DFT results

Calculations on rhombohedral Sn2ZnNi4Y (R-3m) with r²SCAN yield a volume of the conventional unit cell (hexagonal axes) of 380.4 Å³, a number of formula units Z of 3 and a volume per atom of 15.85 Å³. With optB86b-vdW, we obtain for tetragonal ordered Cu4Si0.5Ge0.5 (P4/m) a volume of the conventional unit cell of 121.0 Å³, a number of atoms in the cell of 10 and a volume per atom of 12.10 Å³.